Computed values

Within r2SCAN+rVV10, melt-quenched amorphous (ZnO)₀.₆₂₁(In₂O₃)₀.₂₄₂(SnO₂)₀.₁₃₇ (remark: a learned potential made the glass) is found to have an average Born effective charge of In of 3.19 e, an average Born effective charge of O of -2.09 e, an average Born effective charge of Sn of 3.87 e and an average Born effective charge of Zn of 2.14 e.